PBEsol, harmonic run on Ca3AsCl3 (Pm-3m) finished: ratio of the lowest phonon gap's upper edge to its lower (1 if there is no gap) by PBEsol = 1.07, zero-point energy by PBEsol = 27.8 meV per atom, vibrational entropy at 298 K by PBEsol = 252.7 J/(mol K)
PET-OMAD-S (machine-learned potential) run on Ta3ZrC4 (Pm-3m, no. 221) finished: mean linear thermal expansion coefficient at 300 K = 5.704 10⁻⁶/K, mean Grüneisen parameter at 300 K = 1.789, heat capacity at constant pressure at 300 K = 148.64 J/(mol K), entropy at 298.15 K = 163.76 J/(mol K)
PBEsol, harmonic run on RaSn2P2 (P42mc), element: Ra finished: ratio of the lowest phonon gap's upper edge to its lower (1 if there is no gap) by PBEsol = 1.11, zero-point energy by PBEsol = 27.2 meV per atom, vibrational entropy at 298 K by PBEsol = 207.0 J/(mol K), mean frequency of Ra's vibrations by PBEsol = 46 cm⁻¹, mean force constant of Ra by PBEsol = 34 N/m, root-mean-square displacement of Ra along one axis at 0 K by PBEsol = 0.0434 Å
PET-OMAD-S (machine-learned potential) run on PdHfSi (F-43m, no. 216) finished: lowest optical phonon at the zone centre (negative if imaginary) = 196.9 cm⁻¹, mean linear thermal expansion coefficient at 300 K = 7.742 10⁻⁶/K, mean Grüneisen parameter at 300 K = 1.747, heat capacity at constant pressure at 300 K = 69.96 J/(mol K), entropy at 298.15 K = 93.78 J/(mol K)
PET-OMAD-S (machine-learned potential) run on β′-AgMg finished: mean linear thermal expansion coefficient at 300 K = 23.11 10⁻⁶/K, mean Grüneisen parameter at 300 K = 2.090, heat capacity at constant pressure at 300 K = 49.32 J/(mol K), entropy at 298.15 K = 74.62 J/(mol K) [observed: linear thermal expansion coefficient 21 10⁻⁶/K (293 K), heat capacity 48.8 J/(mol K) (290 to 373 K, mean over 17-100 C)]
PET-OMAD-S (machine-learned potential) run on Pb3CaTe4 (Pm-3m, no. 221) finished: mean linear thermal expansion coefficient at 300 K = 21.08 10⁻⁶/K, mean Grüneisen parameter at 300 K = 2.098, heat capacity at constant pressure at 300 K = 204.56 J/(mol K), entropy at 298.15 K = 416.72 J/(mol K)
r2SCAN, harmonic run on KScW2O8 (potassium scandium tungstate) (C2/c, no. 15) finished: ratio of the lowest phonon gap's upper edge to its lower (1 if there is no gap) by r2SCAN = 1.02, zero-point energy by r2SCAN = 70.5 meV per atom, vibrational entropy at 298 K by r2SCAN = 233 J/(mol K)
PBEsol, harmonic run on Li2RhIn (F-43m) finished: ratio of the lowest phonon gap's upper edge to its lower (1 if there is no gap) by PBEsol = 1.61, zero-point energy by PBEsol = 42.5 meV per atom, vibrational entropy at 298 K by PBEsol = 114.8 J/(mol K)